DFT results

Crystal & Space group & Theory & Result \\
\hline
perovskite MnVO$_{3}$ & Pnma, no. 62 & r²SCAN+U & conventional cell volume (20 atoms) 200.0 Å³ \\
WTi2Si3 & Amm2 & DFT (r2SCAN) & conventional cell volume 171.8 Å³; number of atoms in the cell 12 \\
GaSbO4 & Pnc2 & MS2 & conventional cell volume (Z = 2) 128.3 Å³ \\
Ag5IO6 & R-3c & PBE0 & conventional cell volume (hexagonal axes) 998.6 Å³; number of formula units Z 6 \\
α-vanadium(V) oxide & - & PET-MAD-S 1.6 (machine-learned potential) & conventional cell volume (14 atoms) 180.8 Å³; volume per atom 12.92 Å³ \\
Y$_{2}$HfNbSi$_{2}$ & P-4m2, no. 115 & DFT-PBEsol & conventional cell volume (Z = 1) 125.9 Å³; volume per atom 20.98 Å³ \\
Heusler NbNi$_{2}$Ga & Fm-3m, no. 225 & DFT-PBEsol & conventional cell volume 206.5 Å³; number of atoms in the cell 16 \\
BaMgAgN & F-43m, no. 216 & DFT-PBEsol & conventional cell volume 332.5 Å³; number of atoms in the cell 16 \\
SnCdSe2 & P-4m2 & hybrid DFT (HSE06) & conventional cell volume 265.5 Å³; number of atoms in the cell 8 \\
GaAlNAs & Pmm2 & DFT-PBE & conventional cell volume 66.40 Å³; number of atoms in the cell 4; volume per atom 16.60 Å³ \\
CaCdSn$_{2}$P$_{4}$ & I-4, no. 82 & r²SCAN+D3(BJ)-ATM & conventional cell volume (Z = 2) 430.5 Å³ \\
inverse spinel nickel aluminum oxide & Imma, no. 74 & r²SCAN+U & conventional cell volume 260.4 Å³; number of formula units Z 4; volume per atom 9.300 Å³ \\
Ca$_{3}$MgPAsI$_{2}$ & Pm, no. 6 & DFT (r2SCAN) & conventional cell volume (8 atoms) 236.2 Å³ \\
Al5GaAsP5 & R3 & PET-MAD-S 1.6+D3(BJ) (machine-learned potential) & conventional cell volume (hexagonal axes, Z = 3) 741.8 Å³; volume per atom 20.61 Å³ \\
HfRuIn$_{5}$ & P4/mmm, no. 123 & hybrid DFT (HSE06) & conventional cell volume (7 atoms) 150.5 Å³ \\
BaMg2InGe & I4mm & DFT (r2SCAN) & conventional cell volume (10 atoms) 271.5 Å³ \\